DFT results

formula, space group, system, method, remark, result
TiAl3, P63/mmc, -, EAM (force field), -, volume 17 Å³ per atom
lithium beryllium oxide (Li6Be2O5), #2, -, r²SCAN, -, density 2.14 g/cm³; cohesive energy 4.69 eV/atom
amorphous Si53Sr40Sc7 oxide, -, -, a learned potential, -, density 3.381 g/cm³; number density 66.859 atoms/nm³; mean coordination of the cations 5.285
SrLuMgGa2S6F, P312, -, "r²SCAN+U, at the ground state's structure", -, estimated depth of Ce³⁺'s 5d level below the conduction band 0.36 eV
NaH2PO4·2H2O, #19, -, r²SCAN, -, elastic constant (C44) 18.2 GPa; elastic constant (C55) 20.6 GPa; elastic constant (C66) 10.7 GPa
scandium titanium nitride (Sc2TiN3), #65, -, r²SCAN, doubtful, energy relative to the I4/mmm order 4.956 meV/atom
barium yttrium aluminum sulfide (Ba2YAlS5), #36, -, r²SCAN and r²SCAN+rVV10, signs depend on the cell's orientation, Pockels coefficient (r23) -1.66 pm/V; Pockels coefficient (r42) -1.17 pm/V; Pockels coefficient (r33) -0.83 pm/V; Pockels coefficient (r13) 0.48 pm/V; Pockels coefficient (r51) 0.37 pm/V
Cs2UAs2O9, #59, -, HSE, -, calculated least direct gap 4.69 eV; calculated band gap with spin-orbit coupling 4.42 eV; calculated least direct gap with spin-orbit coupling 4.42 eV
C7H15NO3, #4, -, r²SCAN+rVV10, -, electron mass (along c) 1.5 m_e; electron mass (along b) 3.3 m_e; electron mass (normal to the bc plane) 23 m_e
Na2WO4, Fd-3m, -, r²SCAN, -, lattice thermal conductivity in its best direction at 300 K by the Boltzmann equation in r2SCAN 2.43 W/(m K)
Mg-Ir compound Mg4Ir, #87, -, r²SCAN, -, plasma frequency 4.86 eV; rms Fermi velocity 6.82 ×10⁵ m/s; resistivity times mean free path 15.0 ×10⁻¹⁶ Ω m²; lowest plasma frequency 4.67 eV; highest plasma frequency 5.21 eV; resistivity times mean free path along best axis 13.5 ×10⁻¹⁶ Ω m²
Zr-Ni-Ga compound Zr6NiGa2, #189, -, r²SCAN, -, mean energy of a set of vacancies 2.04 eV
La2Pd5Ge2, P4/mmm, "neutral Pd-on-La antisite (12-fold site), 36-atom cell", HSE, -, density of states within about 0.4 eV of the Fermi level 0.421 states/eV per atom
Pb4CdS3Se2, #107, -, r²SCAN, -, lattice constant a 4.236 Å; lattice constant c 29.73 Å; density 7.442 g/cm³; mean distance to the nearest neighbour 2.821 Å
cesium magnesium hydride (Cs2MgH4), #139, -, r²SCAN, -, energy above hull 6 meV/atom; cohesive energy 2.10 eV/atom; density 3.57 g/cm³
RbZn2(HPO4)(PO4), #2, "O-site F (FO), Wyck. 2i, x/a = 0.43, y/b = 0.7, z/c = 0.55", r²SCAN with HSE06 band edges, -, transition level above valence band (+1/-1) 3.53 eV; transition level below conduction band (+1/-1) 2.43 eV
Ag2ZnSnTe2S2, Fmm2, electrons, HSE06 + SOC, -, Seebeck coefficient at 900 K (doping 1e+18 per cm³) -59 μV/K; Seebeck coefficient at 900 K (doping 1e+19 per cm³) -132 μV/K; Seebeck coefficient at 900 K (doping 1e+20 per cm³) -136 μV/K
Ca-Zr-Pd compound CaZrPd2, #123, -, r²SCAN, -, elastic constant (C11) 139 GPa; elastic constant (C12) 73.0 GPa; elastic constant (C13) 50.0 GPa; elastic constant (C33) 129 GPa; elastic constant (C44) 25.2 GPa; elastic constant (C66) 40.9 GPa
ordered Hf0.5Ti0.5B2, #191, -, PBEsol + SOC, -, plasma energy 4.0 eV; root mean square Fermi speed 0.69 ×10⁶ m/s; coupling weighted logarithmic mean phonon energy 46 meV; coupling weighted root mean square phonon energy 61 meV; lambda times mean square phonon energy 420 meV²; phonon energy below which half of lambda lies 41 meV
manganese fluoride (MnF6), #2, -, r²SCAN+U+rVV10, -, energy above hull 136 meV/atom; density 3.35 g/cm³
thallium calcium uranium oxide (Tl4CaU3O12), #229, -, r²SCAN shifted to the HSE06 gap + SOC, -, refractive index at long wavelengths 2.27; electronic permittivity 5.16; refractive index at 589 nm 2.37; Abbe number 16; onset of direct absorption at 1 per μm 3.17 eV; calculated onset above band gap 0.44 eV
C32H28MnO10, #2, -, r²SCAN+rVV10, -, exfoliation energy 18.7 meV/Å²; exfoliation energy 21 meV/atom; layer ionisation energy 4.10 eV; layer electron affinity 2.22 eV
ordered Sc2Te2.5S0.5, #12, -, r²SCAN+rVV10, -, reflectance (450 nm) 30 %; reflectance (550 nm) 41 %; reflectance (633 nm) 42 %; reflectance (650 nm) 42 %
K2NaBiO4, P2/c, -, HSE, -, calculated least direct gap 2.77 eV; calculated band gap with spin-orbit coupling 2.75 eV
calcium chromium arsenide (CaCr2As2), #139, -, r²SCAN, -, interband ε2 (0.5 eV) 26; interband ε2 (0.75 eV) 20; interband ε2 (1 eV) 14; interband ε2 (1.25 eV) 11; interband ε2 (1.5 eV) 11; interband ε2 (2 eV) 9.6
BaLaAuTeSe2, #63, Te-site N (NTe), DD-RSH-CAM, -, transition level above valence band (0/-1) 0.03 eV; transition level below conduction band (0/-1) 1.90 eV
Zr-Sn compound Zr5Sn3, #193, -, r²SCAN, -, shear modulus 59 GPa; Young's modulus 149 GPa
La2Pd9Ag, P4/mmm, -, r²SCAN, -, field gradient Vzz (La) -0.64 ×10²¹ V/m²; field gradient's asymmetry (La) 0.00; quadrupole coupling size (La) 3.17 MHz; highest NQR line (La) 0.680 MHz; field gradient Vzz (Ag) -0.13 ×10²¹ V/m²; field gradient's asymmetry (Ag) 0.00
Mg-Ir-Pt compound Mg4IrPt3, #123, -, r²SCAN, -, resistivity times mean free path along worst axis 18.0 ×10⁻¹⁶ Ω m²
CuPt3O8, R-3m, at 300 K, r²SCAN+rVV10, -, frequency below which heat is carried in 100 nm grains (50%) 95 cm-1; frequency below which heat is carried in 100 nm grains (90%) 239 cm-1
C28H24N2O4S2, P-1, -, r²SCAN+rVV10 shifted to the HSE06 gap, -, refractive index at long wavelengths 1.85; electronic permittivity 3.41; refractive index at 589 nm 1.93; birefringence at long wavelengths 0.414; birefringence at 589 nm 0.524; Abbe number 11
Ba3Ir2Zn7, I4/mmm, -, r²SCAN, -, absorption of a small sphere in water (400 to 700 nm) 17 μm²/μm³; absorption of a small sphere in water (700 to 1350 nm) 12 μm²/μm³